Computed values

We ran r2SCAN on HfMg4 (I4/mmm) and found that its energy of formation is 0.1 eV per atom.